CsFe4HC13O13 in #9; r2SCAN+rVV10; G: 4.6 GPa; E: 12.1 GPa; Poisson's coefficient ν: 0.33; crystal density: 2.49 g/cm³; K: 11.6 GPa; elastic anisotropy index Aᵁ: 1.9
Mg-Pt-Cu compound Mg2Pt9Cu in #123; r2SCAN; density of states at the Fermi level with spin-orbit coupling: 0.83 per eV per atom; atomization energy per atom with SOC: 4.91 eV atom⁻¹
V3HfSSe7 in Cm; MACE-MPA-0 (machine-learned potential) (remark: doubtful: it includes the strain energy of another functional's geometry); ΔEf: -0.86 eV atom⁻¹
GdVO4 (gadolinium orthovanadate) in #88; r2SCAN; average linear TEC at T = 1000 K: 8.2 ppm/K; average linear TEC at T = 1300 K: 8.3 ppm/K
C14H17BrN2 in #4; r2SCAN+rVV10; Bader volume averaged over C sites: 10.8 Å^3; Bader volume averaged over H sites: 5.8 Å^3; Bader volume averaged over N sites: 13.3 Å^3; Bader volume averaged over Br sites: 38.7 Å^3
Sc2CoNiGa10 in P4/mmm; r2SCAN; bulk modulus B: 103 GPa
cesium cobalt vanadium fluoride CsCoVF6 in #2; r2SCAN+U shifted to the HSE06 gap; refractive index in the long-wavelength limit: 1.51; electronic dielectric constant: 2.29; refractive index at 589 nm: 1.52; long-wavelength Δn: 0.032; refractive-index anisotropy at 589 nm: 0.034; Abbe number: 62
CsRb4I5 in Immm; r2SCAN+rVV10; minimum Rb–I interatomic distance: 3.64 Å; minimum Cs–I interatomic distance: 3.70 Å
C7Br5N in #7; r2SCAN+rVV10; ΔEf: 0.23 eV atom⁻¹
F-43m GaSb(110) on F-43m BeSe(110); r2SCAN+rVV10; work of separation W_sep: 0.168 J/m2; closest atomic contact across the interface: 3.64 Å; interface dipole: 0.0511 eV
strontium titanium antimonide SrTiSb in #139, (110) biaxial strain, ε = -0.5%; PBEsol (remark: without LO-TO splitting); ω_max(Γ): 226 cm-1
hafnium indium carbide MAX phase, holes; r2SCAN + spin-orbit coupling (remark: The undoped crystal's own electrons and holes change the coefficient by 10 μV/K or more up to 10²¹ per cm³ at 300 K, up to 10²¹ at 600 K and up to 10²¹ at 900 K, and the second set's often at heavier doping and lower temperature too. Those values hang on the overlap, and on giving electrons and holes the same relaxation time. r2SCAN can close a real gap); Seebeck coefficient at 600 K and a carrier concentration of 1e+18 cm⁻³: 4 uV/K; Seebeck coefficient at 600 K and a carrier concentration of 1e+19 cm⁻³: 4 uV/K; Seebeck coefficient at 600 K and a carrier concentration of 1e+20 cm⁻³: 4 uV/K; Seebeck coefficient at 600 K and a carrier concentration of 1e+21 cm⁻³: 5 uV/K
tantalum cobalt indium antimonide Ta2Co2InSb in #115; HSE06; theoretical band gap: 0.81 eV
sodium neptunium hafnium sulfide Na2Np2HfS6 in #12; r2SCAN; valence band effective density of states Nv at room temperature: 5.1e+19 per cm³; ΔE to next VB (same spin): 0.00 eV; energy distance to the opposite-spin VBM: 2.02 eV
Ti3Co2Cu in P-3m1; r2SCAN; lowest zone-centre optic mode frequency (negative when imaginary): 95.98 cm-1
Ba-Mg-Pd compound Ba2Mg2Pd in #15; r2SCAN; width of the photon-energy range with hyperbolic dispersion: 0.00 eV; mean ε2 over 800–2500 nm (interband only, no Drude term): 33
lanthanum beryllium scandium sulfide La3BeScS7 in #173, T = 600 K; r2SCAN; phonon frequency at 50% of cumulative κ_lat (grain size 100 nm): 45 cm-1; phonon frequency at 90% of cumulative κ_lat (grain size 100 nm): 239 cm-1
nickel aluminum boride Ni20Al3B6 in #225; r2SCAN; nickel 3d occupation number per atom: 8.8; normalized first moment of the occupied Ni 3d projected density of states about EF: -2.28 eV; aluminum 3p occupation number per atom: 2.4; normalized first moment of the occupied Al 3p projected density of states about EF: -4.23 eV; boron 2p occupation number per atom: 2.8; normalized first moment of the occupied B 2p projected density of states about EF: -4.90 eV
Mn2CoRh in Imm2; r2SCAN; minimum Mn–Co interatomic distance: 2.52 Å; minimum Co–Rh interatomic distance: 2.56 Å
RbYS2 in R-3m, S vacancy; r2SCAN+rVV10 with HSE06 band edges (remark: further charges may be stable); zero-phonon line energy E_ZPL for capture of a hole by the defect with charge +1: 1.75 eV; average phonon energy for hole capture in charge state +1: 24 meV
Ru-Co-Pt-Al compound Ru2Co3PtAl6 in #123; BLYP; magnetic moment per atom: 0.04 μB per atom
Rb-Pd compound Rb4Pd in #59; r2SCAN+rVV10; G: 2 GPa; E: 6 GPa
scandium indium sulfide ScInS2 in #166, V_In; HSE06; (0/1-) defect level above the top of the valence band: 0.00 eV; (0/1-) defect level below the bottom of the conduction band: 0.83 eV
NpLiClF4 in #12; r2SCAN+U; V/N: 17.1 Å³ per atom